Computed values

## La2CdCuSi2 (P-6m2)
HSEsol+SOC results
volume of the unit cell: 135.5 Å³
number of atoms in the cell: 6
volume per atom: 22.59 Å³

## GaBN2 (P3m1)
DFT (LDA) results
volume of the unit cell: 33.73 Å³
number of formula units Z: 1